DFT results

With r²SCAN, we obtain for MgScZr$_2$ [Pmm2, orthorhombic] a conventional cell volume of 93.62 Å³ and a number of atoms in the cell of 4.